Calculations on tetragonal B₂MgNb₂Ru₅ in P4/mbm with DFT (r2SCAN) yield an absolute value of the nuclear quadrupole coupling constant of niobium of 12.5 MHz, a highest ν_NQR(Nb) of 2.06 MHz, an electric field gradient (EFG) Vzz at boron nuclei of 0.28 ×10²¹ V/m², a quadrupole asymmetry parameter for boron of 0.04, an absolute value of the nuclear quadrupole coupling constant of boron of 0.274 MHz and a highest ν_NQR(B) of 0.137 MHz.
Calculations on Ba2Pd4GeSb3 in P-4m2 with DFT (r2SCAN) yield an absolute value of the nuclear quadrupole coupling constant of germanium of 54.5 MHz and a highest ν_NQR(Ge) of 9.09 MHz.
Calculations on tetragonal I₂ORb₄ in I4/mmm with r²SCAN+rVV10 yield an absolute value of the nuclear quadrupole coupling constant of iodine of 42.9 MHz and a highest ν_NQR(I) of 12.9 MHz.
With DFT (r2SCAN), we obtain for RbK2LiPb4 in Cmcm an absolute value of the nuclear quadrupole coupling constant of potassium of 1.37 MHz, a highest ν_NQR(K) of 0.726 MHz, an electric field gradient (EFG) Vzz at lithium nuclei of -0.14 ×10²¹ V/m², a quadrupole asymmetry parameter for lithium of 0.03, an absolute value of the nuclear quadrupole coupling constant of lithium of 0.135 MHz and a highest ν_NQR(Li) of 0.068 MHz.
With DFT (r2SCAN), we obtain for Hf3Zr3FeSn2 in P-62m an absolute value of the nuclear quadrupole coupling constant of zirconium of 19.9 MHz, a highest ν_NQR(Zr) of 5.95 MHz, an electric field gradient (EFG) Vzz at iron nuclei of 8.06 ×10²¹ V/m², a quadrupole asymmetry parameter for iron of 0.00, an electric field gradient (EFG) Vzz at tin nuclei of 17.0 ×10²¹ V/m² and a quadrupole asymmetry parameter for tin of 0.00.
With r²SCAN+rVV10, we obtain for hexagonal AuBa₂CuSb₂ in P6̄m2 an absolute value of the nuclear quadrupole coupling constant of copper of 41.9 MHz and a highest ν_NQR(Cu) of 20.9 MHz.
Calculations on monoclinic Br₆Cs₂Li₂Pb in C2/m with r²SCAN+rVV10 yield an absolute value of the nuclear quadrupole coupling constant of lithium of 0.227 MHz, a highest ν_NQR(Li) of 0.113 MHz, an electric field gradient (EFG) Vzz at lead nuclei of 6.58 ×10²¹ V/m² and a quadrupole asymmetry parameter for lead of 0.95.
With r²SCAN+rVV10, we obtain for orthorhombic BiInPo in Pnma an absolute value of the nuclear quadrupole coupling constant of bismuth of 158 MHz, a highest ν_NQR(Bi) of 26.3 MHz, an electric field gradient (EFG) Vzz at polonium nuclei of -19.1 ×10²¹ V/m² and a quadrupole asymmetry parameter for polonium of 0.80.
Calculations on AgInGeS4 in I-4 with DFT (r2SCAN) yield an absolute value of the nuclear quadrupole coupling constant of sulfur of 20.4 MHz and a highest ν_NQR(S) of 11.6 MHz.
With r²SCAN+rVV10, we obtain for Ag3InTiS4 in P-43m an absolute value of the nuclear quadrupole coupling constant of sulfur of 3.46 MHz and a highest ν_NQR(S) of 1.73 MHz.
With DFT (r2SCAN), we obtain for InNb2S4 in Imm2 an absolute value of the nuclear quadrupole coupling constant of niobium of 32.8 MHz and a highest ν_NQR(Nb) of 5.47 MHz.
Calculations on tetragonal Br₅ClCs₂Zr in I4mm with r²SCAN+rVV10 yield an absolute value of the nuclear quadrupole coupling constant of zirconium of 8.39 MHz, a highest ν_NQR(Zr) of 2.52 MHz, an electric field gradient (EFG) Vzz at chlorine nuclei of 4.36 ×10²¹ V/m², a quadrupole asymmetry parameter for chlorine of 0.00, an absolute value of the nuclear quadrupole coupling constant of chlorine of 8.62 MHz and a highest ν_NQR(Cl) of 4.31 MHz.
With DFT (r2SCAN), we obtain for tetragonal GeLaPtSi₂ in I4mm an absolute value of the nuclear quadrupole coupling constant of germanium of 17.9 MHz, a highest ν_NQR(Ge) of 2.98 MHz and an electric field gradient (EFG) Vzz at silicon nuclei of 4.37 ×10²¹ V/m².
With DFT (r2SCAN), we obtain for Hf6VAs2 in P-62m an absolute value of the nuclear quadrupole coupling constant of arsenic of 3.65 MHz and a highest ν_NQR(As) of 1.83 MHz.
With r²SCAN+rVV10, we obtain for monoclinic Cr₂MnSe₆ in C2/m an absolute value of the nuclear quadrupole coupling constant of chromium of 1.95 MHz and a highest ν_NQR(Cr) of 0.989 MHz.
Calculations on orthorhombic Cs₂FeS₄V in Fddd with r²SCAN+rVV10 yield an absolute value of the nuclear quadrupole coupling constant of sulfur of 2.23 MHz and a highest ν_NQR(S) of 1.14 MHz.